Within DFT (PBEsol), LuOF [R-3m] is found to have a conventional cell volume (hexagonal axes) of 222.0 Å³ and a number of atoms in the cell of 18. Within DFT (r2SCAN), LiCu3ZnSi2S7 [Cc, monoclinic] is found to have a cell volume of 1014 Å³ and a number of atoms in the cell of 56. Mg3Nb2O8 [R-3m, rhombohedral] was studied in DFT (PBEsol), where its volume of the unit cell (hexagonal axes, 39 atoms) equals 465.6 Å³ and its volume per atom equals 11.94 Å³. Within DFT (PBEsol), MnS [P63/mmc] (remark: not the ground state) is found to have a cell volume V of 49.49 Å³, a number of atoms in the cell of 4 and a volume per atom of 12.37 Å³. Mg2CoZnCu2 [C2/m, monoclinic] was studied in DFT (PBEsol), where its unit cell volume (12 atoms) equals 166.6 Å³. Within DFT (PBEsol), PbCaTi2O6 [P4/mmm, tetragonal] is found to have a volume of the conventional unit cell of 116.9 Å³, a number of formula units Z of 1 and a volume per atom of 11.69 Å³. Within DFT (r2SCAN), HfZrGa2 [P2_1/c, monoclinic] is found to have a unit cell volume of 300.2 Å³ and a number of atoms in the cell of 16. Within PET-MAD-S 1.6 (machine-learned potential), zinc-blende HgSe [F-43m] is found to have a cell volume (Z = 4) of 238.5 Å³ and a volume per atom of 29.81 Å³. Within DFT (PBEsol), YNbN2 [Pnma, orthorhombic] is found to have a unit-cell volume (16 atoms) of 196.7 Å³. Within DFT (r2SCAN), Al4PAs2Sb [I-4, tetragonal] is found to have a unit-cell volume (16 atoms) of 379.8 Å³ and a volume per atom of 23.74 Å³. In3AlN4 [R-3m, rhombohedral] was studied in rev-vdW-DF2, where its cell volume (hexagonal axes) equals 286.2 Å³ and its number of formula units Z equals 3. zinc-blende GaSb [F-43m] was studied in PET-MAD-S 1.6 (machine-learned potential), where its unit cell volume equals 231.2 Å³ and its number of formula units Z equals 4.